First-principles data

Compound	Space group	Functional	Result
tetragonal GaLa$_{2}$CaN	No. 123	r2SCAN+rVV10	principal EFG component V$_{zz}$ at the N site 1.65 ×10²¹ V/m²; asymmetry parameter of the electric field gradient at N 0.00; magnitude of the N quadrupole coupling constant 0.818 MHz; highest N NQR frequency 0.613 MHz
cubic CuNiYLa	No. 216	r2SCAN meta-GGA	imaginary dielectric function ε$_{2}$ (interband only) at 0.5 eV 92; imaginary dielectric function ε$_{2}$ (interband only) at 0.75 eV 28; imaginary dielectric function ε$_{2}$ (interband only) at 1 eV 18; imaginary dielectric function ε$_{2}$ (interband only) at 1.25 eV 14; imaginary dielectric function ε$_{2}$ (interband only) at 1.5 eV 13; imaginary dielectric function ε$_{2}$ (interband only) at 2 eV 13